Computed values

crystal	symmetry	theory	remark	result
MnPt2Al	Fm-3m, No. 225	DFT-PBE	other calculations of this phase find no net moment	magnetic moment per formula unit 4.20 μB
CaZn2As2	P-3m1	DFT-HSE06	-	magnetic moment 0.00 μB/formula unit
CaMg14Co	P-6m2, No. 187	DFT-r2SCAN	-	magnetic moment 1.63 μB per formula unit
(H3O)2(NO2)(NO3)3	P1, No. 1	r2SCAN+rVV10	-	total spin moment per formula unit 0.00 μB
Ba2PdPuO6	R-3, No. 148	r2SCAN+U	-	net magnetic moment 4.0 μB/formula unit
VPt2NiSi2	Pmc21	DFT-PBEsol	another spin order may be lower	total magnetic moment 1.77 μB/formula unit
LaCo2Ge2	I4/mmm, No. 139	DFT-PBEsol	-	magnetic moment 0.00 μB/formula unit
PbCuScS3	P21/m, No. 11	DFT-r2SCAN	-	net magnetic moment 0.00 μB per formula unit
RbTl3Cr2V2Cl10F2	P1, No. 1	DFT-r2SCAN	the magnetic order is undecided	net moment 0.00 μB/formula unit
CaDy2Ta2WN6	Pnma	DFT-r2SCAN	4f moments left out	total spin moment 0.00 μB/formula unit
CaGa4As4	P-3m1	r2SCAN+rVV10	-	total magnetic moment 0.00 μB/formula unit
Pr3GaO6	Cmc21, No. 36	r2SCAN+rVV10	4f moments left out	magnetic moment 0.00 μB/formula unit